Computed values

compound  symmetry  system  theory  remark  result
tetragonal palladium telluride Pd8Te(100) slab  I4/mmm  -  r²SCAN  -  WF 4.8 eV
hexagonal neodymium zinc germanide Nd2Zn6Ge3  P-62m  -  r2SCAN + spin-orbit coupling  The undoped crystal's own electrons and holes change the coefficient by 10 μV/K or more up to 10²⁰ per cm³ at 300 K, up to 10²¹ at 600 K and up to 10²¹ at 900 K, and the second set's often at heavier doping and lower temperature too. Those values, of which some even have their sign reversed, hang on the overlap, and on giving electrons and holes the same relaxation time. r2SCAN can close a real gap  undoped electrical conductivity over relaxation time at 300 K 67 ×10¹⁸ per Ω m s; undoped electrical conductivity over relaxation time at 600 K 71 ×10¹⁸ per Ω m s; undoped electrical conductivity over relaxation time at 900 K 77 ×10¹⁸ per Ω m s
RbMoO2(AsO4)  Fddd  -  r²SCAN  -  electron effective mass along [100] 0.99 m0; electron effective mass along the c axis 2.0 m0; electron effective mass along b 2.7 m0
orthorhombic C16H18O2  Fdd2  -  r2SCAN+rVV10  -  DOS effective mass m_d* of the conduction band 9.0 m0; N_c at 300 K 6.8e+20 cm⁻³; ΔE to next CB 0.00 eV; hole effective mass 8.2 m0; m_dh* 6.2 m0; effective density of states for holes at T = 300 K 3.9e+20 cm⁻³
Rb3BiNp2Se6  C2/m  -  r2SCAN+rVV10  -  saturation magnetization 0.24 T
rhombohedral Rb2Sr(CO3)2  R-3m  -  r²SCAN  -  conduction-band effective mass parallel to the ab plane 0.60 m0; electron effective mass along the c axis 0.82 m0
1T-HfS2  P-3m1  Ti on Hf's site  r2SCAN+rVV10 with HSE06 band edges  -  emission linewidth at 300 K for hole capture by the -1 charge state 0.36 eV
monoclinic strontium calcium arsenide Sr3Ca5As4  C2  applied [010]–[001] shear of +3.38%  MACE-MPA-0+D3(BJ) (machine-learned potential)  -  E(ε) − E(0) 2.620 meV atom⁻¹; shearing stress 0.865 GPa
monoclinic Ba2As3O6Br  P21/m  -  r²SCAN  -  Bader volume averaged over Ba sites 25.9 Å^3; Bader volume averaged over As sites 19.4 Å^3; Bader volume averaged over O sites 15.7 Å^3; Bader volume averaged over Br sites 40.5 Å^3
tetragonal Ir5In2Sn5 intermetallic  I4mm  Ge substitutional on In, 1 in every 6 substituted  r²SCAN  doubtful: the average over energy may be far from the value at the Fermi level itself, and can even change the other way  electronic density of states near the Fermi level (within about 0.4 eV) 0.380 states/eV per atom
3R-CuInO2  -  -  r²SCAN  -  hole Fröhlich polaron binding energy 147 meV; binding energy E_b of the Frohlich electron polaron 51 meV
tetragonal ScCu2Al2 intermetallic  I4/mmm  -  r²SCAN  -  mean Bader charge on scandium atoms 1.59 e; mean Bader charge on copper atoms -2.00 e; mean Bader charge on aluminum atoms 1.20 e